1. TiNb6Rh2 [C2/m]: DFT (r2SCAN) N(EF) 0.61 per eV per atom
2. Ti2Ta4In3C3 [C2/c]: DFT (r2SCAN) N(EF) 0.30 per eV per atom
3. Sr2AlSi2 [C2/m, no. 12]: DFT (r2SCAN) N(EF) 0.39 per eV per atom
4. Mo2Co3Si [P63/mmc, no. 194]: DFT (r2SCAN) N(EF) 1.00 per eV per atom
5. Ba4Bi3NiO12 [Im-3m, no. 229]: r2SCAN+U N(EF) 0.075 per eV per atom
6. Co3Ga [P63/mmc, no. 194]: DFT (r2SCAN) N(EF) 1.18 per eV per atom
7. Sr2Au3Zn [Fmmm, no. 69]: DFT (r2SCAN) N(EF) 0.52 per eV per atom
8. LiGa [Fd-3m, no. 227]: DFT (r2SCAN) N(EF) 0.084 per eV per atom
9. Zr4TiN5 [I4/m, no. 87]: DFT (r2SCAN) N(EF) 0.37 per eV per atom
10. ScAuIn2 [I4/mmm, no. 139]: DFT (r2SCAN) N(EF) 0.33 per eV per atom
11. MgBi2 [C2/m, no. 12]: r2SCAN+rVV10 N(EF) 0.40 per eV per atom
12. Ta2NbB2 [P4/mbm]: DFT (r2SCAN) N(EF) 0.24 per eV per atom